First-principles data

Calculations on C11H11NOS2 (P-1) with r²SCAN+rVV10 yield a principal EFG component Vzz at the O site of 17.3 ×10²¹ V/m², an asymmetry parameter of the electric field gradient at O of 0.71, a modulus of the oxygen nuclear quadrupole coupling e²Qq/h of 10.7 MHz, a highest zero-field quadrupole resonance frequency of the O nuclei of 2.98 MHz, a principal EFG component Vzz at the N site of -4.63 ×10²¹ V/m² and an asymmetry parameter of the electric field gradient at N of 0.54.
Calculations on Ba3Ge2B6O16 (P-1, #2) with r²SCAN yield a principal EFG component Vzz at the Ge site of -3.44 ×10²¹ V/m², an asymmetry parameter of the electric field gradient at Ge of 0.49, a modulus of the germanium nuclear quadrupole coupling e²Qq/h of 16.3 MHz and a highest zero-field quadrupole resonance frequency of the Ge nuclei of 2.66 MHz.
Calculations on NbTe5 (Cmcm, #63) with r²SCAN yield a highest magnetic moment on any atom of 0.65 Bohr magnetons, a magnetic polarization J of 0.00 T, a spin polarization ratio at the Fermi energy (absolute value) of 0.00 % and an energy by which FM order is favored over the best competing order of -44 meV per magnetic atom.
With r²SCAN, we obtain for the Nb3VS6 (10-11) surface (P6322, #182) (terminated by S over S, Nb, S and V) a workfunction of 4.72 eV.